Calculated properties

## triclinic yttrium bismuth hafnium oxide (Y6Bi17HfO36) (P1)
r2SCAN results
unit-cell volume: 1031 Å³
number of atoms in the cell: 60

## tetragonal calcium copper sulfide (CaCu2S2) (I41/amd)
HSE06 results
volume of the conventional unit cell (Z = 4): 402.2 Å³

## rhombohedral cesium potassium hydride (CsKH2) (R3m)
SCAN results
volume of the conventional unit cell (hexagonal axes): 317.5 Å³
number of formula units Z: 3

## monoclinic Ag-Sn compound Ag7Sn3 (C2/m)
r2SCAN results
cell volume: 388.4 Å³
number of formula units Z: 2

## monoclinic Cu3LiGe2O6 (C2/m)
r2SCAN results
volume of the conventional unit cell: 248.9 Å³
number of formula units Z: 2
volume per atom: 10.37 Å³

## tetragonal scandium iron carbide (ScFeC2) (P4/nmm)
HSE06 results
remark: doubtful
cell volume V (8 atoms): 84.81 Å³

## Sr8Co8O23 (Fmm2)
r2SCAN+U results
conventional cell volume (Z = 4): 1825 Å³

## Zr3Pd4P4 (I-42m)
MS1 results
volume of the unit cell: 379.0 Å³
number of atoms in the cell: 22

## orthorhombic barium lutetium oxide (BaLu2O4) (Cmcm)
r2SCAN results
unit-cell volume: 420.0 Å³
number of formula units Z: 4

## orthorhombic gallium tin antimonide (GaSn2Sb) (Pmn21)
r2SCAN+rVV10 results
cell volume V (32 atoms): 1012 Å³

## orthorhombic lithium cadmium indium oxide (LiCdInO3) (Imm2)
r2SCAN results
unit cell volume (12 atoms): 141.4 Å³

## tetragonal MnSr2Ge2O8 (P4bm)
PBE+U results
unit cell volume (26 atoms): 391.8 Å³
volume per atom: 15.07 Å³

## Li6WN4 (P42/nmc)
r2SCAN results
conventional cell volume: 215.8 Å³
number of atoms in the cell: 22

## BaBi (P-62m)
r2SCAN results
conventional cell volume: 550.1 Å³
number of atoms in the cell: 12

## cubic ordered Mg0.75Cd0.25 (Pm-3m)
optB88-vdW results
volume of the unit cell (4 atoms): 87.12 Å³

## InGa2Al2P5 (Imm2)
r2SCAN results
volume of the unit cell: 426.9 Å³
number of formula units Z: 2